{"compound": "Ni-Pd-Ag compound NiPd4Ag", "space_group": "P4/mmm", "method": "r2SCAN", "volume [Å³ per atom]": 14.6}
{"compound": "Cr-Ru-Zn compound CrRu2Zn", "space_group": "P4/mmm", "method": "r2SCAN", "formation energy [eV per atom]": 0.03}
{"compound": "NaPd3H4 (sodium palladium hydride)", "space_group": "Pbam", "system": "(021) surface plane", "method": "r2SCAN", "work function [eV]": 4.12}
{"compound": "TiV5S6 (titanium vanadium sulfide)", "space_group": "P-31m", "method": "RPA@r²SCAN", "remark": "doubtful: the cell and its end members may not have kept one structure", "energy of mixing from TiS and VS in the P63/mmc structure [meV/atom]": 7.961}
{"compound": "B4CDy2", "space_group": "Immm", "system": "CB electrons", "method": "r²SCAN with spin–orbit coupling", "remark": "The undoped crystal's own electrons and holes change the coefficient by 10 μV/K or more up to 10²¹ per cm³ at 300 K, up to 10²¹ at 600 K and up to 10²¹ at 900 K, and the second set's often at heavier doping and lower temperature too. Those values hang on the overlap, and on giving electrons and holes the same relaxation time. r2SCAN can close a real gap", "Seebeck coefficient at 600 K (doping 1e+18 per cm³) [μV/K]": -7, "Seebeck coefficient at 600 K (doping 1e+19 per cm³) [μV/K]": -7, "Seebeck coefficient at 600 K (doping 1e+20 per cm³) [μV/K]": -7, "Seebeck coefficient at 600 K (doping 1e+21 per cm³) [μV/K]": -5}
{"compound": "Sc3In2GaN6 (scandium indium gallium nitride)", "space_group": "P3m1", "method": "LDA", "calculated smallest direct gap [eV]": 1.273}
{"compound": "CuRhSnSe4", "space_group": "Imma", "system": "at 600 K", "method": "r2SCAN", "median free path (heat carriers) [nm]": 43, "median speed (heat carriers) [km/s]": 2.2, "median lifetime (heat carriers) [ps]": 17}
{"compound": "Nb7MoC4", "space_group": "P3m1", "method": "PET-MAD-S 1.6 (machine-learned potential)", "transverse speed of sound in a polycrystal [km/s]": 2.957, "elastic Debye temperature [K]": 411.3}